Task: estimate the r²SCAN+rVV10 result for KPaPuS4 (Imma).
Answer: Pa magnetic moment 0.93 μB and Pu magnetic moment 4.76 μB

Q: What does r2SCAN meta-GGA give for Cu4 Ge3 Sn1 Sr2 (P-4m2)?
A: The absorptive part of the interband relative permittivity at 3 eV is 11 and the absorptive part of the interband relative permittivity at 5 eV is 7.3.